GaIn$_3$Te$_4$ in P3m1, #156 was studied in PET-OMAD-S+D3(BJ) (machine-learned potential), where its cell volume V equals 501.9 Å³, its number of formula units Z equals 2 and its volume per atom equals 31.37 Å³. Within r2SCAN+rVV10, monoclinic MoO$_2$ in P2$_1$/c, #14 is found to have a cell volume V (12 atoms) of 130.6 Å³. B3P2N in Cmcm was studied in rev-vdW-DF2, where its cell volume V equals 317.9 Å³ and its number of formula units Z equals 4. Within DFT-r2SCAN, Hf4CN3 in Pm-3m is found to have a cell volume V of 93.65 Å³ and a number of atoms in the cell of 8. Within DFT-PBEsol, AcBr$_2$I in Cmcm, #63 is found to have a cell volume V (16 atoms) of 526.7 Å³. Nb$_3$Ta$_3$Ge$_2$ in R32, #155 was studied in MACE-MPA-0 (machine-learned potential), where its cell volume V (hexagonal axes) equals 405.1 Å³, its number of formula units Z equals 3 and its volume per atom equals 16.88 Å³. Within GFN1-xTB (tight binding), HfSi$_2$N$_4$ in Pm, #6 is found to have a cell volume V (14 atoms) of 180.6 Å³. CuLaMgP$_2$ in P3m1, #156 was studied in DFT-HSE06, where its cell volume V (5 atoms) equals 103.2 Å³ and its volume per atom equals 20.64 Å³. Within DFT-r2SCAN, Sc6SnP2S3 in C2/m is found to have a cell volume V of 465.1 Å³ and a number of formula units Z of 2. Within DFT-PBE, Sn$_2$NiPd$_2$ in I4$_1$/amd, #141 is found to have a cell volume V of 358.6 Å³, a number of formula units Z of 4 and a volume per atom of 17.93 Å³. Within DFT-r2SCAN, Nb$_5$FeO$_{14}$ in P1, #1 is found to have a cell volume V of 819.0 Å³ and a number of formula units Z of 3. Within rev-vdW-DF2, ordered Na$_{0.25}$Li$_{0.75}$Cl in Pm$\bar{3}$m, #221 is found to have a cell volume V of 147.9 Å³ and a number of atoms in the cell of 8. Within r2SCAN+rVV10, NaTeI$_4$ in I$\bar{4}$m2, #119 is found to have a cell volume V of 467.5 Å³ and a number of formula units Z of 2. Within EAM (force field), CuCo$_2$ in P2/m, #10 is found to have a cell volume V (6 atoms) of 68.05 Å³. SnAc$_2$Te$_4$Se$_3$ in Ama2, #40 was studied in r2SCAN+rVV10, where its cell volume V equals 1232 Å³ and its number of atoms in the cell equals 40. MnRb$_2$O$_4$ in Pnma, #62 was studied in r2SCAN+U, where its cell volume V (28 atoms) equals 513.8 Å³.